## Ba2Pt4AuGe3 (space group P-4m2)
DFT (r2SCAN) results
real part of the dielectric function at 633 nm: -0.81
imaginary part of the dielectric function at 633 nm: 12

## hexagonal Zr3Ni4Si2 (space group P-62m)
DFT (r2SCAN) results
real part of the dielectric function at 633 nm: 5.2
imaginary part of the dielectric function at 633 nm: 31

## tetragonal Y4RhAu3 (space group P4/mmm)
DFT (r2SCAN) results
real part of the dielectric function at 633 nm: -4.3
imaginary part of the dielectric function at 633 nm: 6.4

## rhombohedral Sc2Ru3Cu (space group R-3m)
DFT (r2SCAN) results
real part of the dielectric function at 633 nm: -12
imaginary part of the dielectric function at 633 nm: 32

## tetragonal HfCu6Si2 (space group P4/mmm)
DFT (r2SCAN) results
real part of the dielectric function at 633 nm: -5.3
imaginary part of the dielectric function at 633 nm: 11

## Cr4RuRh (space group F-43m)
DFT (r2SCAN) results
real part of the dielectric function at 633 nm: 4.3
imaginary part of the dielectric function at 633 nm: 47

## monoclinic TiPd4Al (space group C2/m)
DFT (r2SCAN) results
real part of the dielectric function at 633 nm: 2.7
imaginary part of the dielectric function at 633 nm: 20

## rhombohedral Sc4AgAu3 (space group R-3m)
DFT (r2SCAN) results
real part of the dielectric function at 633 nm: -2.9
imaginary part of the dielectric function at 633 nm: 6.2

## orthorhombic Hf5Ir6Zn (space group Immm)
DFT (r2SCAN) results
real part of the dielectric function at 633 nm: 5.9
imaginary part of the dielectric function at 633 nm: 20

## tetragonal Ti2RhGa2 (space group P4/mbm)
DFT (r2SCAN) results
real part of the dielectric function at 633 nm: 7.7
imaginary part of the dielectric function at 633 nm: 29

## rhombohedral Ag2InGa (space group R-3m)
DFT (r2SCAN) results
real part of the dielectric function at 633 nm: -23
imaginary part of the dielectric function at 633 nm: 14

## tetragonal Zr2FeIr (space group P4/mmm)
DFT (r2SCAN) results
real part of the dielectric function at 633 nm: 1.7
imaginary part of the dielectric function at 633 nm: 18